Simulation summary

When HfTcPtAl (space group F-43m) is calculated with r2SCAN meta-GGA, the mean electron effective mass is 0.18 electron masses.
When Cu3AuS2 (space group R32) is calculated with DFT-LDA, the mean electron effective mass is 0.60 electron masses.
When AsCaCdH (space group P6$_{3}$mc, no. 186) is calculated with MS-B86bl, the mean electron effective mass is 0.14 electron masses.
We ran r2SCAN meta-GGA on FGdO$_{3}$Te (space group P2$_{1}$/m, no. 11) and found that its mean electron effective mass is 1.50 electron masses.